DFT results

Q: What does r2SCAN give for PtSnP (P2_1/c, no. 14)?
A: The states at the Fermi level is 0.025 per eV per atom.

Task: estimate the r2SCAN result for Sr3Pt4Ge2 (C2/m, no. 12).
Answer: states at the Fermi level 0.38 per eV per atom

Task: estimate the r2SCAN result for Li2AuSn (F-43m, no. 216).
Answer: states at the Fermi level 0.24 per eV per atom

Q: What does r²SCAN+U give for SrNiO3 (Pm-3m)?
A: The states at the Fermi level is 0.48 per eV per atom.

Task: estimate the r2SCAN result for LaMg2Pd2Ga2 (R-3m, no. 166).
Answer: states at the Fermi level 0.50 per eV per atom

Task: estimate the r2SCAN result for CoRh2Pt6 (C2/m).
Answer: states at the Fermi level 0.99 per eV per atom

Task: estimate the r2SCAN result for ZrCo2B2 (I4/mmm).
Answer: states at the Fermi level 0.34 per eV per atom

Task: estimate the r2SCAN result for YRu2RhC (P4/mmm).
Answer: states at the Fermi level 0.44 per eV per atom

Task: estimate the r2SCAN result for LaMg4 (I4/m, no. 87).
Answer: states at the Fermi level 0.46 per eV per atom

Q: What does r2SCAN give for Sc2MgRh4Ga (P4/mmm, no. 123)?
A: The states at the Fermi level is 0.30 per eV per atom.

Q: What does r2SCAN give for Sr2Pd5Zn5 (Pmmm, no. 47)?
A: The states at the Fermi level is 0.31 per eV per atom.

Q: What does r²SCAN+U give for InTi2F8 (Immm, no. 71)?
A: The states at the Fermi level is 0.16 per eV per atom.

Task: estimate the r2SCAN result for BaSrAuGe3 (Fmmm, no. 69).
Answer: states at the Fermi level 0.17 per eV per atom

Q: What does r2SCAN give for monoclinic CoSb2 (P21/c)?
A: The states at the Fermi level is 0.11 per eV per atom.

Task: estimate the r2SCAN result for La4COS2 (P2/m, no. 10).
Answer: states at the Fermi level 0.39 per eV per atom

Task: estimate the r2SCAN result for LaCo3Zn2 (P6/mmm, no. 191).
Answer: states at the Fermi level 0.41 per eV per atom

Q: What does r2SCAN give for ScTaSbO6 (P4_2nm, no. 102)?
A: The states at the Fermi level is 0.16 per eV per atom.

Q: What does r2SCAN give for ScRu2Si (Cmcm, no. 63)?
A: The states at the Fermi level is 0.46 per eV per atom.

Q: What does r2SCAN give for Au6Ga2Sn (C2/m, no. 12)?
A: The states at the Fermi level is 0.31 per eV per atom.

Task: estimate the r2SCAN result for YScPtAu (F-43m, no. 216).
Answer: states at the Fermi level 0.65 per eV per atom

Task: estimate the r2SCAN result for Sc5Pd2Al4 (Pbam).
Answer: states at the Fermi level 0.60 per eV per atom

Task: estimate the r2SCAN result for Sc6Ge5 (Ibam, no. 72).
Answer: states at the Fermi level 0.50 per eV per atom

Task: estimate the r2SCAN result for BaMg4In (Cmcm, no. 63).
Answer: states at the Fermi level 0.53 per eV per atom

Q: What does r2SCAN give for Ba3Cu2Ga2 (C2/m, no. 12)?
A: The states at the Fermi level is 0.62 per eV per atom.